Calculated properties

DFT-PBEsol gives La2AsTe (R-3m) a lowest zone-centre optic mode frequency (negative when imaginary) of 101.8 cm⁻¹, a phonon-limited basal-plane resistivity at room temperature of 22.61 μΩ·cm, a c-axis ρ_e-ph at room temperature of 30.15 μΩ·cm, an e-ph coupling constant of 0.245 and a mean free path of electrons at room temperature of 9.131 nm.
DFT-PBEsol predicts that La3In2Ge (P-3m1, no. 164) has a lowest zone-centre optic mode frequency (negative when imaginary) of 54.35 cm⁻¹, a phonon-limited basal-plane resistivity at room temperature of 78.10 μΩ·cm, a c-axis ρ_e-ph at room temperature of 52.59 μΩ·cm, an e-ph coupling constant of 0.441 and a mean free path of electrons at room temperature of 4.857 nm.
DFT-PBEsol predicts that Mg3Cd3S4Te2 (P3m1, no. 156) has a lowest zone-centre optic mode frequency (negative when imaginary) of 21.50 cm⁻¹.
DFT (r2SCAN) predicts that Y3Zn2In (P4/mmm, no. 123) has a lowest zone-centre optic mode frequency (negative when imaginary) of 72.25 cm⁻¹.
DFT (r2SCAN) predicts that D022 VAl3 (-0.5% biaxial strain parallel to (110)) has a lowest zone-centre optic mode frequency (negative when imaginary) of 232.3 cm⁻¹.
PBEsol+D3 gives PSF3 (Pmn2_1, no. 31) (external pressure of 0.5 GPa) a lowest zone-centre optic mode frequency (negative when imaginary) of 67.26 cm⁻¹.
rVV10 gives ZrPt2S2Te4 (P3m1, no. 156) ((0001) biaxial strain, ε_∥ = +2.25%, ε_⊥ = 0) a lowest zone-centre optic mode frequency (negative when imaginary) of 20.57 cm⁻¹.
MACE-MPA-0 (machine-learned potential) gives MoAu3 (R-3m, no. 166) a lowest zone-centre optic mode frequency (negative when imaginary) of 36.59 cm⁻¹.
DFT-PBEsol gives TaPd5 (Cmmm, no. 65) (+1.6% biaxial strain parallel to (010)) a lowest zone-centre optic mode frequency (negative when imaginary) of 100.2 cm⁻¹.
BEEF-vdW gives Ni3In2Bi (P-6m2, no. 187) a lowest zone-centre optic mode frequency (negative when imaginary) of 75.72 cm⁻¹.
DFT (LDA) predicts that LiVPtCd (F-43m) has a lowest zone-centre optic mode frequency (negative when imaginary) of 175.4 cm⁻¹.
WC predicts that AuZn5 (P-62m, no. 189) (external pressure of 10 GPa) has a lowest zone-centre optic mode frequency (negative when imaginary) of 120.9 cm⁻¹.
hybrid DFT (HSE06) predicts that Sc2RuPt (P4/mmm, no. 123) (+3% biaxial strain parallel to (100)) has a lowest zone-centre optic mode frequency (negative when imaginary) of 118.5 cm⁻¹.
r2SCAN+D3(BJ) predicts that Hf2ZrPbSe8 (P3m1) has a lowest zone-centre optic mode frequency (negative when imaginary) of 12.96 cm⁻¹.
hybrid DFT (HSE06) predicts that Hf2NbSb (P4/mmm) has a lowest zone-centre optic mode frequency (negative when imaginary) of 102.6 cm⁻¹.
SevenNet-0 (machine-learned potential) gives La2Al2O2Se3S (Pmc2_1, no. 26) a lowest zone-centre optic mode frequency (negative when imaginary) of 45.72 cm⁻¹.
DFT (LDA) predicts that ScRhPdCd (F-43m) (on the lattice of ScRhNiCd) has a lowest zone-centre optic mode frequency (negative when imaginary) of 166.6 cm⁻¹.
hybrid DFT (HSE06) predicts that BaZn2GeSi (I4mm, no. 107) has a lowest zone-centre optic mode frequency (negative when imaginary) of 43.46 cm⁻¹.
DFT (LDA) gives ZnPS3 (C2/m) a lowest zone-centre optic mode frequency (negative when imaginary) of 62.60 cm⁻¹.
DFT-PBEsol gives BaZnOSe (P6_3mc, no. 186) a lowest zone-centre optic mode frequency (negative when imaginary) of 45.55 cm⁻¹, an ε_∞ (isotropic average) of 5.635, a long-wavelength index of refraction (isotropic average) of 2.374 and an optical anisotropy Δn (n_e − n_o) of -0.308.
DFT-PBEsol predicts that InFeB2O6 (R-3, no. 148) (remark: not the ground state) has a lowest zone-centre optic mode frequency (negative when imaginary) of 169.7 cm⁻¹.
DFT (LDA) gives ordered Sn0.5Ge0.5 (P3m1, no. 156) (external pressure of 4.5 GPa) a lowest zone-centre optic mode frequency (negative when imaginary) of 33.91 cm⁻¹.
DFT-PBEsol gives MgO2 (Pa-3, no. 205) ((001) biaxial strain, ε_∥ = -4.5%, ε_⊥ = 0) a lowest zone-centre optic mode frequency (negative when imaginary) of 205.0 cm⁻¹.
PET-OMAD-S (machine-learned potential) gives BAl4AsSb4 (R3m) a lowest zone-centre optic mode frequency (negative when imaginary) of 37.06 cm⁻¹.
MACE-MPA-0 (machine-learned potential) predicts that Hf5TaVC3 (P3m1, no. 156) has a lowest zone-centre optic mode frequency (negative when imaginary) of -56.86 cm⁻¹.
PET-MAD-S 1.6 (machine-learned potential) gives AgBr3 (R-3m, no. 166) a lowest zone-centre optic mode frequency (negative when imaginary) of 44.73 cm⁻¹.
DFT (r2SCAN) gives γ-TiCu (P4/nmm) (+1.2% biaxial strain in the (100) plane) a lowest zone-centre optic mode frequency (negative when imaginary) of 177.3 cm⁻¹.
DFT (r2SCAN) predicts that GaAl2P2N (Imm2, no. 44) has a lowest zone-centre optic mode frequency (negative when imaginary) of 117.8 cm⁻¹, a κ_l,avg (300 K) of 25.31 W/m-K and an average κ_L at room temperature (isotopically pure) of 25.68 W/m-K.
DFT (r2SCAN) gives In4Ga2P3As3 (P3m1) a lowest zone-centre optic mode frequency (negative when imaginary) of 32.74 cm⁻¹, a κ_l,avg (300 K) of 17.34 W/m-K, a phonon thermal conductivity perpendicular to the c-axis at room temperature of 19.43 W/m-K and an average κ_L at room temperature (isotopically pure) of 17.45 W/m-K.
DFT (r2SCAN) gives ZrCr2Mn (F-43m, no. 216) a lowest zone-centre optic mode frequency (negative when imaginary) of 239.0 cm⁻¹.
DFT-PBEsol gives Ag2HgSiS4 (Pmn2_1, no. 31) a lowest zone-centre optic mode frequency (negative when imaginary) of 25.07 cm⁻¹.
DFT (r2SCAN) predicts that TeN2 (Fd-3m, no. 227) has a lowest zone-centre optic mode frequency (negative when imaginary) of -252.1 cm⁻¹.